| Compound | Symmetry | Functional | Result |
|---|---|---|---|
| SrTiN2 | P4/nmm | PBEsol | unit-cell volume (Z = 2) 113.7 Å³ |
| CsKAs3 | Fmmm | r2SCAN | unit-cell volume (Z = 8) 1457 Å³ |
| SnMo2CGe2 | I-4m2 | HSE06 | unit-cell volume 229.5 Å³; number of atoms in the cell 12 |
| Mg3ZnW4O16 | C2 | PBEsol | unit-cell volume 525.9 Å³; number of formula units Z 2 |
| Cs3RbSc4S8 | R3m | HSE06 | unit-cell volume (hexagonal axes) 1227 Å³; number of formula units Z 3; volume per atom 25.56 Å³ |
| Sn5Si9 | R3m | PBEsol | unit-cell volume (hexagonal axes, 42 atoms) 1044 Å³ |
| Re4FeAl5 | P4/mmm | PBEsol | unit-cell volume 135.2 Å³; number of atoms in the cell 10 |
| monoclinic SrBiO3 | - | HSE06 | unit-cell volume (20 atoms) 307.2 Å³ |